DFT results

Task: estimate the DFT (PBEsol) result for Sn2Si (P3m1).
Answer: volume of the unit cell (Z = 2) 176.3 Å³

Q: What does DFT (PBEsol) give for wurtzite ZnTe?
A: The conventional cell volume is 112.0 Å³ and the number of atoms in the cell is 4.

Task: estimate the DFT (PBEsol) result for monoclinic Ag10PtPd (C2/m).
Answer: unit cell volume 389.9 Å³ and number of formula units Z 2

Q: What does PET-OMat-S (machine-learned potential) give for cubic AlZnY2 (Fm-3m)?
A: The unit cell volume (16 atoms) is 371.8 Å³.

Q: What does HSE06 hybrid DFT give for Rb3CoH6 (Fm-3m)?
A: The volume of the unit cell (Z = 4) is 622.6 Å³.

Q: What does r2SCAN meta-GGA give for trigonal Al6Ir12HfSc5 (P-3m1)?
A: The unit cell volume is 360.7 Å³, the number of formula units Z is 1 and the volume per atom is 15.03 Å³.

Task: estimate the DFT (PBEsol) result for orthorhombic RuSbP (Pmn21).
Answer: unit-cell volume 105.2 Å³ and number of atoms in the cell 6

Task: estimate the SevenNet-0 (machine-learned potential) result for MnFe3 (P-6m2).
Answer: cell volume 43.08 Å³ and number of formula units Z 1